DFT results

[r²SCAN] orthorhombic Y3RuSi3 in Pnma, #62: 4d-projected local density of states at the Fermi level per eV per yttrium atom = 0.46, 4d-projected local density of states at the Fermi level per eV per ruthenium atom = 0.70, 3p-projected local density of states at the Fermi level per eV per silicon atom = 0.19
[r²SCAN] orthorhombic Ba3CuAu2 in Pnma, #62: 5d-projected local density of states at the Fermi level per eV per barium atom = 0.86, 3d-projected local density of states at the Fermi level per eV per copper atom = 0.077, 5d-projected local density of states at the Fermi level per eV per gold atom = 0.045